{"compound": "AuSb4", "space_group": "P21/c", "method": "r²SCAN+rVV10", "unit cell volume (10 atoms) [Å³]": 283.6}
{"compound": "monoclinic K2TeBr4I2", "space_group": "#12", "method": "DFT (PBEsol)", "unit cell volume (Z = 2) [Å³]": 650.5}
{"compound": "cubic UKO3", "space_group": "#221", "method": "HSE06 hybrid DFT", "unit cell volume (Z = 1) [Å³]": 78.89}
{"compound": "tetragonal GaAlNa2Se4", "space_group": "#121", "method": "TM", "unit cell volume (16 atoms) [Å³]": 353.2}
{"compound": "rutile-type silica", "method": "WC", "unit cell volume [Å³]": 47.49, "number of formula units Z": 2, "volume per atom [Å³]": 7.916}
{"compound": "hexagonal TiO2 (titanium dioxide)", "space_group": "#180", "method": "r2SCAN meta-GGA", "unit cell volume (Z = 3) [Å³]": 178.1}
{"compound": "Ba2GeMoO6", "space_group": "P4/mmm", "method": "MACE-MPA-0 (machine-learned potential)", "unit cell volume (10 atoms) [Å³]": 134.9}
{"compound": "triclinic ZnCoB", "space_group": "#2", "method": "r2SCAN meta-GGA", "unit cell volume (78 atoms) [Å³]": 787.0}